## C5H4O3 (No. 19)
r2SCAN+rVV10 results
unit cell volume: 465.1 Å³
number of atoms in the cell: 48

## Ni4AsN7 (No. 146)
r²SCAN results
unit cell volume (hexagonal axes): 337.6 Å³
number of formula units Z: 3

## Ag2HfBr4Cl2 (No. 12)
PET-OMAD-S+D3(BJ) (machine-learned potential) results
unit cell volume: 451.3 Å³
number of atoms in the cell: 18
volume per atom: 25.07 Å³

## Pb4HgSnTe6 (P-3m1)
r2SCAN+rVV10 results
unit cell volume: 391.0 Å³
number of atoms in the cell: 12

## Cs2SrSe2O8 (No. 166)
r²SCAN results
unit cell volume (hexagonal axes, 39 atoms): 698.3 Å³

## In4PSb3 (No. 8)
GGA-PBEsol results
unit cell volume: 513.7 Å³
number of formula units Z: 2

## La3ScAg4 (Im-3m)
GGA-PBE results
unit cell volume (16 atoms): 419.5 Å³

## C2H6Se2 (No. 19)
rVV10 results
unit cell volume: 486.8 Å³
number of formula units Z: 4

## Re5FeB2 (Amm2)
r²SCAN results
unit cell volume (Z = 2): 191.4 Å³

## mu-Nb6Co7 (R-3m)
GGA-PBEsol results
unit cell volume (hexagonal axes): 514.1 Å³
number of formula units Z: 3

## NbZr2Te3SSe2 (No. 8)
optPBE-vdW results
unit cell volume: 498.1 Å³
number of atoms in the cell: 18

## PtWSe3 (P21)
r2SCAN+rVV10 results
unit cell volume: 446.4 Å³
number of atoms in the cell: 20
volume per atom: 22.32 Å³

## SrCaNH (No. 160)
PET-OMAD-S (machine-learned potential) results
unit cell volume (hexagonal axes, Z = 3): 207.2 Å³

## Lu4Te3S3 (Pm)
GGA-PBEsol results
unit cell volume: 277.4 Å³
number of formula units Z: 1

## Mg3NbRh4 (No. 47)
r²SCAN results
unit cell volume: 121.2 Å³
number of formula units Z: 1
volume per atom: 15.15 Å³

## CoNiGeSi (No. 31)
SevenNet-0 (machine-learned potential) results
unit cell volume: 100.9 Å³
number of formula units Z: 2

## MgLaCuAsP (Cm)
PET-OMAD-S (machine-learned potential) results
unit cell volume (Z = 6): 625.8 Å³

## Ba4N2HI (No. 166)
AM05 results
unit cell volume (hexagonal axes): 660.5 Å³
number of atoms in the cell: 24
volume per atom: 27.52 Å³

## Au2Al (No. 15)
GGA-PBEsol results
unit cell volume: 198.5 Å³
number of atoms in the cell: 12
volume per atom: 16.54 Å³

## Hf3TaAl2C2 (P-3m1)
r²SCAN results
unit cell volume (Z = 2): 254.2 Å³

## LaAg2In (Fm-3m)
r²SCAN results
unit cell volume: 373.2 Å³
number of atoms in the cell: 16

## SiGe (No. 51)
GGA-PBE results
unit cell volume: 88.45 Å³
number of formula units Z: 2

## TaCoRuIn (No. 216)
r²SCAN results
unit cell volume (Z = 4): 245.0 Å³

## ScGa2 (No. 74)
r²SCAN results
unit cell volume: 212.2 Å³
number of formula units Z: 4
volume per atom: 17.68 Å³

## Pd7Bi2SbAs2 (No. 139)
r²SCAN results
unit cell volume: 480.5 Å³
number of formula units Z: 2

## Sr3PtGe3 (No. 12)
r²SCAN results
unit cell volume: 729.1 Å³
number of formula units Z: 4
volume per atom: 26.04 Å³

## TiPdAuIn (No. 216)
r²SCAN results
unit cell volume (Z = 4): 274.8 Å³

## WCo4Ti5 (P4/mmm)
r²SCAN results
remark: doubtful: the cells may be in different spin or electronic states, so their differences needn't come from the stated change
unit cell volume: 135.3 Å³
number of atoms in the cell: 10

## WMoS2Se2 (No. 156)
PBE+D3(BJ) results
unit cell volume: 111.3 Å³
number of atoms in the cell: 6
volume per atom: 18.56 Å³

## USn (No. 166)
GGA-PBEsol results
unit cell volume (hexagonal axes): 136.2 Å³
number of atoms in the cell: 6

## D03 TbMg3
r²SCAN results
unit cell volume (Z = 4): 388.5 Å³
volume per atom: 24.28 Å³

## Sr2MnPtO6 (No. 87)
GGA-PBE results
unit cell volume (20 atoms): 241.4 Å³
volume per atom: 12.07 Å³